Calculations on CuRu2Ti3 in No. 164 with MACE-MPA-0 (machine-learned potential) yield a lowest optical phonon frequency at Γ (imaginary shown as negative) of 73.88 cm-1.

Calculations on As2K4PPb4Sb in No. 8 with PBEsol yield an E_f of -0.29 eV/atom.

Calculations on YbHgO2 in R-3m with r²SCAN yield a density of states at the Fermi level of 0.39 per eV per atom.

With r²SCAN, we obtain for MoRu3 in No. 187 a phonon free energy at 50 K of 33 meV per atom, a phonon free energy at 100 K of 30 meV per atom, a phonon free energy at 200 K of 14 meV per atom, a phonon free energy at 298 K of -13 meV per atom, a phonon free energy at 600 K of -139 meV per atom and a phonon free energy at 1000 K of -365 meV per atom.

With r2SCAN+rVV10, we obtain for CdPaBr6 in C2/m a Pa magnetic moment of 0.97 μ_B.

Calculations on Ga3Ru2Ti3 in No. 189 with PBEsol yield an E_f of -0.49 eV/atom.

With r2SCAN+rVV10, we obtain for the Zr2Ni(110)/TiS2(0001) interface a shortest film–substrate distance of 2.48 angstrom and an interface dipole potential of -2.42 eV.

Calculations on ordered Ga0.75Al0.25N in No. 6 with r²SCAN yield a n for E ∥ (θ = 4° from z, φ = 0° from x) of 2.239, a n (E ∥ b) of 2.242 and a n for E ∥ (θ = 86° from z, φ = 180° from x) of 2.272.

With r2SCAN+rVV10 shifted to the HSE06 gap, we obtain for Na3I2Br in I4/mmm an energy at which direct absorption first reaches 1 per micrometre of 4.86 eV, a calculated absorption threshold measured from the band-gap energy of 0.04 eV, an energy at which direct absorption first reaches 10 per micrometre of 5.88 eV, a direct contribution to the absorption coefficient at 589 nm of 0.00 per μm and an ideal solar cell efficiency for a 0.5 μm thick absorber with direct absorption only of 0.0 %.

Calculations on ordered Mg0.25Hg0.75S in No. 215 with r²SCAN yield a Kurtz–Perry effective second-harmonic generation coefficient d_KP of 38.6 pm/V, a largest nonlinear optical coefficient d with fundamental and second harmonic polarised in the same direction of 52.8 pm/V, an optical refractive index of 2.679 and a Miller's delta of 0.164 pm/V.

With r²SCAN, we obtain for Cd3(BO3)2 in Pnnm a conduction-band density-of-states effective mass of 0.38 m₀, an effective density of states for electrons at T = 300 K of 5.8e+18 cm^-3, a spacing of the two lowest CBs of 1.85 eV, a hole effective mass m_h* of 1.5 m₀, a hole density-of-states effective mass of 1.8 m₀ and a valence-band effective DOS at 300 K of 5.9e+19 cm^-3.

Calculations on P2PuS6 in No. 84 with r2SCAN+rVV10 yield a mean atomic volume of 25.3 A^3/atom.

With r²SCAN, we obtain for the (110) surface of Hf3P in I-4 a surface energy σ of 2.02 J m⁻².

With r²SCAN, we obtain for CuGa3Ni5 in No. 193 a spectral width of the indefinite-permittivity range of 0.00 eV and an average interband contribution to Im(ε) in the 800–2500 nm range of 36.

Calculations on BaO6RuSb in No. 149 (absolute temperature 300 K) with r²SCAN yield a median velocity of phonons carrying heat along the worst-conducting direction of 1.5 km/s and a median lifetime of heat-carrying phonons along the direction of lowest thermal conductivity of 13 ps.

Calculations on neptunium trihydride in No. 36 with r²SCAN yield an absolute value of the spin moment μ_S at the Np site (SOC included) of 3.01 μ_B and a total spin magnetic moment with spin-orbit coupling of 1.29 μB per formula unit.